monoclinic Li4WO5 [Cc] by r²SCAN+U, harmonic → ratio of upper to lower edge of the lowest phonon band gap (r2SCAN+U, 1 if no gap) 1.01, r2SCAN+U ZPE 73.6 meV per atom, r2SCAN+U vibrational entropy S_vib at 298 K 160 J/(mol K)
garnet-type Na3Li3Cr2F12 by harmonic phonons (r²SCAN+U, with PBEsol+U's Born charges) → ratio of upper to lower edge of the lowest phonon band gap (r2SCAN+U, 1 if no gap) 1.11, r2SCAN+U ZPE 57.2 meV per atom, r2SCAN+U vibrational entropy S_vib at 298 K 438 J/(mol K), CV at 298 K (harmonic, r²SCAN+U) 406 J/(mol K)
orthorhombic Ni3MnO4 [Cmmm] by harmonic phonons (r²SCAN+U, with PBE+U's Born charges) → ratio of upper to lower edge of the lowest phonon band gap (r2SCAN+U, 1 if no gap) 1, r2SCAN+U ZPE 57.6 meV per atom, r2SCAN+U vibrational entropy S_vib at 298 K 156.8 J/(mol K), CV at 298 K (harmonic, r²SCAN+U) 164.0 J/(mol K)